Simulation summary

1. BaO2Zn(01-12) surface (P3_121): r2SCAN meta-GGA surface energy σ 0.84 J m⁻²
2. Bi4GdO8 (Cm): HSE06 hybrid DFT theoretical E_g (direct) 0.72 eV
3. ordered Ta1.5Nb0.5CN (Pmm2): DFT (PBEsol) (remark: without LO-TO splitting) ω_max(Γ) 615 cm⁻¹
4. CaWO4 (I41/a): r2SCAN meta-GGA Pugh ratio (K/G) 2.20, longitudinal speed of sound 4.70 km s⁻¹, speed of sound (transverse waves) 2.50 km s⁻¹, mean sound speed 2.79 km s⁻¹, T_D 354 K, amorphous limit of the lattice thermal conductivity 0.98 W m⁻¹ K⁻¹; vs experimental value: longitudinal speed of sound = 4.616 km/s (tetragonal, 293 K, Hill average of single-crystal elastic constants), transverse speed of sound = 2.466 km/s (tetragonal, 293 K, Hill average of measured adiabatic single-crystal elastic constants), Debye temperature = 349.5 K (tetragonal, 293 K, from elastic constants, Hill average of measured adiabatic single-crystal elastic constants)